crystal  symmetry  case  method  remark  VBM depth below vacuum [eV]
WOF3  P212121  (001) surface, ending in half a plane of F over W, OF, OF, W, 4 F and W, from the bulk band edges  hybrid DFT (HSE06)  -  7.5
iridium germanide Ir4Ge5  No. 116  (001) surface plane, terminated by a half layer of IrGe2, with Ir beneath, from the bulk band edges  DFT (r2SCAN)  -  4.7
ZnDyPO  No. 166  (10-14) surface plane, ZnO-terminated, with P beneath, from the bulk band edges  hybrid DFT (HSE06)  4f levels left out  4.5
TiRb2Br4I2  No. 12  (010) surface plane, film thickness 15.0 Å  DFT-PBEsol  -  6.0
La3MnGaS7  P63  (10-10) surface, ending in S over S and La, from the bulk band edges  DFT (r2SCAN)  -  5.7
GeSi7  P-43m  (100) surface, ending in GeSi over 2 Si, from the bulk band edges  hybrid DFT (HSE06)  -  5.1
sodium tungsten oxide Na2W2O7  No. 36  (010) surface plane, Na-terminated, with O beneath, from the bulk band edges  DFT (r2SCAN)  -  6.7
calcium iron oxide CaFe5O7  No. 63  (130) surface plane, terminated by CaO (out of CaO3), with 2 O, 2 Fe, 2 O (out of CaO3), 2 Fe, 2 O, 2 Fe, 2 O, 2 Fe, CaO3, 2 Fe, 2 O, 2 O, 2 Fe, CaO3 and 2 Fe beneath, from the bulk band edges  r²SCAN+U  -  4.1